Calculated properties

According to r2SCAN+rVV10 with dielectric-dependent hybrid r2SCAN band edges, AlInP2 (100) [zincblende (110)]/cadmium germanium arsenide (110), lattice match 2 (remark: this method missed its lab check) has a barrier height for holes going from the film to the substrate of -0.76 eV and a barrier height for electrons going from the substrate to the film of 1.15 eV.

According to PET-OMat-S (machine-learned potential), Al2In2Sb5Tl [Imm2] (remark: without LO-TO splitting) has a top zone-centre optical mode of 292 cm-1.

According to r²SCAN, Al4SrZn3 [P4/mmm] has a volume per atom of 19.2 Å³ per atom.

At the r²SCAN level, Cr2TiS4 [C2/m] (remark: may be too low, without LO-TO splitting) shows a phonon cut-off frequency ν_max of 361 cm-1.